First-principles data

Formula  Symmetry  System  Theory  Remark  Result
SnTi₂Ba₃O₉  P3̄m1  neutral V_Ba center (site 2 of 2), 30-atom cell  SCAN  -  net spin moment of the cell 2 μB; largest spin moment on one atom 0.503 μB
ZnCsAs  P6₃/mmc  neutral Zn_As center, 24-atom cell  BLYP  doubtful  net spin moment of the cell 0.000 μB; largest spin moment on one atom 0.000 μB
TcCa₂LiH₆  Fm3̄m  Mo_Tc center, 1 in 4  r²SCAN  -  net spin moment of the cell 1 μB
CdS  Cm  As substituting for S (site 4 of 6), 1 in 24  PBEsol  doubtful: the moment doesn't fit the electron count, so bands are partly filled on this k-mesh  net spin moment of the cell 0.556 μB; largest spin moment on one atom 0.180 μB
Cs5CuAs2  R-3m  Ba substituting for Cs (14-fold site), 1 in 20  r²SCAN  -  net spin moment of the cell 1 μB; largest spin moment on one atom 0.109 μB
Ca5MnSe6  C2/m  neutral Mn interstitial, 36-atom cell  PBEsol  -  net spin moment of the cell 18 μB; largest spin moment on one atom 4.405 μB
Ga2Al3N5  R3m  neutral N interstitial, 40-atom cell  N12  -  net spin moment of the cell 1 μB; largest spin moment on one atom 0.509 μB
AlLiSi₂O₆  C222  Ge_Al center, 1 in 4  WC  -  net spin moment of the cell 1 μB; largest spin moment on one atom 0.221 μB
chalcopyrite silver aluminium telluride  -  Mo_Ag center, 1 in 8  TM  -  net spin moment of the cell 5 μB; largest spin moment on one atom 3.363 μB
lithia (Li₂O)  Pnma  P_O center, 25% P  PBEsol  doubtful  net spin moment of the cell 0.088 μB; largest spin moment on one atom 0.055 μB
ordered Mg₀.₁₂₅Hg₀.₂₅Zn₀.₆₂₅S  P3m1  Sb_Zn center (site 4 of 5), 1 in 15  LDA  doubtful: the moment doesn't fit the electron count, so bands are partly filled on this k-mesh  net spin moment of the cell 0.878 μB; largest spin moment on one atom 0.210 μB
silicon dioxide (SiO₂)  Ibam  H_O center (site 1 of 2), 1 in 36  PBEsol  -  net spin moment of the cell 1 μB; largest spin moment on one atom 0.127 μB
K4Na2AsBi  P-6m2  S substituting for As, 1 in 4  HSE06  doubtful  net spin moment of the cell 1 μB
ZrMgGe₂O₇  C2  neutral Oᵢ center, 33-atom cell  TASK  -  net spin moment of the cell 2 μB; largest spin moment on one atom 1.268 μB
RbNaZnS2  C2/c  Cu substituting for Zn, 1 in 6  LDA  -  net spin moment of the cell 1 μB; largest spin moment on one atom 0.347 μB
IGZO (InGaZnO₄)  R3m  H_Ga center, 1 in 4  vdW-DF2  -  net spin moment of the cell 2 μB; largest spin moment on one atom 0.209 μB